formula; symmetry; method; electron effective mass [mₑ]
RbKGaF5; Pmmm; TM; 0.58
LaO8P2V; C2/m; r2SCAN+U; 4.80
Ba3OSi; Imma; r2SCAN+rVV10; 0.34
CuScSrTe3; Cmcm; DFT (r2SCAN); 0.62
BaO6PdU; P-31c; DFT (r2SCAN); 7.70
FeH2C8O8F12; P-1; r2SCAN+U+rVV10; 45.00
CuEuS3Tm; Cmcm; DFT (r2SCAN); 0.81
Sr2Cu3O4Br2; I4/mmm; DFT (r2SCAN); 1.00